First-principles data

* AgLuO8W2 (space group C2/m): r2SCAN number of 5d electrons per tungsten atom in filled states 3.1, tungsten 5d band centre (filled states only, valence band top at zero) -4.66 eV, number of 2p electrons per oxygen atom in filled states 4.8, oxygen 2p band centre (filled states only, valence band top at zero) -3.00 eV
* La4MgGe2 (space group Cc): r2SCAN number of 5d electrons per lanthanum atom in filled states 2.3, band center ε_5d − E_F of occupied La states -1.46 eV, number of 4f electrons per lanthanum atom in filled states 0.1, band center ε_4f − E_F of occupied La states -1.15 eV, number of 4s electrons per germanium atom in filled states 1.4, band center ε_4s − E_F of occupied Ge states -7.94 eV
* BaGa3 (space group P63/mmc): r2SCAN number of 5p electrons per barium atom in filled states 5.9, band center ε_5p − E_F of occupied Ba states -13.54 eV, number of 4s electrons per gallium atom in filled states 1.3, band center ε_4s − E_F of occupied Ga states -5.36 eV, number of 4p electrons per gallium atom in filled states 2.2, band center ε_4p − E_F of occupied Ga states -2.88 eV
* C7H6N2O2S (space group Pna2_1): r2SCAN+rVV10 number of 2p electrons per carbon atom in filled states 2.7, carbon 2p band centre (filled states only, valence band top at zero) -5.21 eV, number of 1s electrons per hydrogen atom in filled states 0.6, hydrogen 1s band centre (filled states only, valence band top at zero) -6.54 eV, number of 2p electrons per oxygen atom in filled states 4.3, oxygen 2p band centre (filled states only, valence band top at zero) -4.20 eV
* CaLaPd5Sb2 (space group P4/mmm): r2SCAN number of 5s electrons per antimony atom in filled states 1.5, band center ε_5s − E_F of occupied Sb states -10.45 eV, number of 5p electrons per antimony atom in filled states 3.5, band center ε_5p − E_F of occupied Sb states -3.94 eV
* Ba2Al2Ge2P (space group C2/m): r2SCAN number of 5p electrons per barium atom in filled states 6.0, band center ε_5p − E_F of occupied Ba states -13.40 eV, number of 3p electrons per aluminum atom in filled states 2.0, number of 4s electrons per germanium atom in filled states 1.5, band center ε_4s − E_F of occupied Ge states -7.67 eV, number of 4p electrons per germanium atom in filled states 3.5
* AsSb4Se3Y8 (space group R-3m): r2SCAN+rVV10 number of 4d electrons per yttrium atom in filled states 2.1, number of 5s electrons per antimony atom in filled states 1.5, band center ε_5s − E_F of occupied Sb states -9.83 eV, number of 5p electrons per antimony atom in filled states 3.9, band center ε_5p − E_F of occupied Sb states -2.89 eV, number of 4s electrons per arsenic atom in filled states 1.5
* GdPtSn (space group P-62m): r2SCAN number of 5d electrons per gadolinium atom in filled states 2.1, band center ε_5d − E_F of occupied Gd states -2.94 eV, number of 4f electrons per gadolinium atom in filled states 7.1, band center ε_4f − E_F of occupied Gd states -5.50 eV, number of 5d electrons per platinum atom in filled states 9.0, band center ε_5d − E_F of occupied Pt states -3.76 eV
* BiMg30MnO32 (space group P4/mmm): r2SCAN+U number of 2p electrons per oxygen atom in filled states 5.5, oxygen 2p band centre (filled states only, valence band top at zero) -6.81 eV
* C5H8N6OS2 (space group P-1): r2SCAN+rVV10 number of 2p electrons per carbon atom in filled states 2.3, carbon 2p band centre (filled states only, valence band top at zero) -6.22 eV, number of 1s electrons per hydrogen atom in filled states 0.5, hydrogen 1s band centre (filled states only, valence band top at zero) -6.99 eV, number of 2p electrons per oxygen atom in filled states 4.7, oxygen 2p band centre (filled states only, valence band top at zero) -4.02 eV
* Ag2IrSc3 (space group Cmmm): r2SCAN number of 3d electrons per scandium atom in filled states 1.9, band center ε_3d − E_F of occupied Sc states -2.23 eV, number of 5d electrons per iridium atom in filled states 8.1, band center ε_5d − E_F of occupied Ir states -2.98 eV, number of 4d electrons per silver atom in filled states 9.7, band center ε_4d − E_F of occupied Ag states -5.43 eV
* C14H14N2O2S (space group P-1): r2SCAN+rVV10 number of 2p electrons per nitrogen atom in filled states 3.4, nitrogen 2p band centre (filled states only, valence band top at zero) -5.49 eV, number of 3p electrons per sulfur atom in filled states 3.7, sulfur 3p band centre (filled states only, valence band top at zero) -3.60 eV